First-principles data

At the r2SCAN level, Cr2B in I4/mcm shows an unscreened plasma frequency of 4.18 eV, an RMS Fermi velocity of 3.00 ×10⁵ m/s, an electrical resistivity times electron MFP of 9.15 ×10⁻¹⁶ Ω m², a minimum plasma frequency of 3.48 eV, a largest intraband plasma frequency of 5.31 eV and a best-axis ρλ of 5.56 ×10⁻¹⁶ Ω m². According to r²SCAN+U, CaLa3Mn4O12 in Pm has an unscreened plasma frequency of 3.06 eV, an RMS Fermi velocity of 6.95 ×10⁵ m/s, an electrical resistivity times electron MFP of 37.1 ×10⁻¹⁶ Ω m², a minimum plasma frequency of 2.99 eV, a largest intraband plasma frequency of 3.13 eV and a best-axis ρλ of 35.9 ×10⁻¹⁶ Ω m². According to r2SCAN, V12ZnSn3 in Pmmm has an unscreened plasma frequency of 0.95 eV, an RMS Fermi velocity of 1.06 ×10⁵ m/s, an electrical resistivity times electron MFP of 61.7 ×10⁻¹⁶ Ω m², a minimum plasma frequency of 0.93 eV, a largest intraband plasma frequency of 1.00 eV and a best-axis ρλ of 56.2 ×10⁻¹⁶ Ω m². According to r2SCAN, PrPdAl in P-62m has an unscreened plasma frequency of 3.23 eV, an RMS Fermi velocity of 3.81 ×10⁵ m/s, an electrical resistivity times electron MFP of 19.2 ×10⁻¹⁶ Ω m², a minimum plasma frequency of 2.58 eV, a largest intraband plasma frequency of 4.24 eV and a best-axis ρλ of 11.4 ×10⁻¹⁶ Ω m². At the r2SCAN level, SrYMg2Ni8 in R3m shows an unscreened plasma frequency of 2.96 eV, an RMS Fermi velocity of 2.32 ×10⁵ m/s, an electrical resistivity times electron MFP of 16.9 ×10⁻¹⁶ Ω m², a minimum plasma frequency of 2.83 eV, a largest intraband plasma frequency of 3.02 eV and a best-axis ρλ of 16.2 ×10⁻¹⁶ Ω m². According to r2SCAN, Sc2PdGe2 in C2/m has an unscreened plasma frequency of 2.70 eV, an RMS Fermi velocity of 3.21 ×10⁵ m/s, an electrical resistivity times electron MFP of 24.7 ×10⁻¹⁶ Ω m², a minimum plasma frequency of 2.28 eV, a largest intraband plasma frequency of 2.94 eV and a best-axis ρλ of 21.0 ×10⁻¹⁶ Ω m². According to r2SCAN, LaNi2Cu in R3m has an unscreened plasma frequency of 4.15 eV, an RMS Fermi velocity of 4.13 ×10⁵ m/s, an electrical resistivity times electron MFP of 12.1 ×10⁻¹⁶ Ω m², a minimum plasma frequency of 3.06 eV, a largest intraband plasma frequency of 4.60 eV and a best-axis ρλ of 9.86 ×10⁻¹⁶ Ω m². At the r2SCAN level, Nb3Co4B7 in Cmcm shows an unscreened plasma frequency of 2.23 eV, an RMS Fermi velocity of 2.19 ×10⁵ m/s, an electrical resistivity times electron MFP of 23.7 ×10⁻¹⁶ Ω m², a minimum plasma frequency of 1.98 eV, a largest intraband plasma frequency of 2.61 eV and a best-axis ρλ of 17.8 ×10⁻¹⁶ Ω m². At the r2SCAN level, SrAu5In2 in Immm shows an unscreened plasma frequency of 5.27 eV, an RMS Fermi velocity of 8.97 ×10⁵ m/s, an electrical resistivity times electron MFP of 16.5 ×10⁻¹⁶ Ω m², a minimum plasma frequency of 4.81 eV, a largest intraband plasma frequency of 5.77 eV and a best-axis ρλ of 14.1 ×10⁻¹⁶ Ω m². According to r²SCAN+rVV10, ScP2Se6 in R3 has an unscreened plasma frequency of 0.83 eV, an RMS Fermi velocity of 1.01 ×10⁵ m/s, an electrical resistivity times electron MFP of 80.0 ×10⁻¹⁶ Ω m², a minimum plasma frequency of 0.51 eV, a largest intraband plasma frequency of 0.95 eV and a best-axis ρλ of 62.3 ×10⁻¹⁶ Ω m². At the r2SCAN level, TmPdSn in Pnma shows an unscreened plasma frequency of 3.96 eV, an RMS Fermi velocity of 5.77 ×10⁵ m/s, an electrical resistivity times electron MFP of 18.9 ×10⁻¹⁶ Ω m², a minimum plasma frequency of 3.56 eV, a largest intraband plasma frequency of 4.45 eV and a best-axis ρλ of 14.8 ×10⁻¹⁶ Ω m². At the r2SCAN level, Ti6IrN in P-1 shows an unscreened plasma frequency of 2.11 eV, an RMS Fermi velocity of 2.05 ×10⁵ m/s, an electrical resistivity times electron MFP of 24.3 ×10⁻¹⁶ Ω m², a minimum plasma frequency of 1.61 eV, a largest intraband plasma frequency of 2.46 eV and a best-axis ρλ of 19.0 ×10⁻¹⁶ Ω m².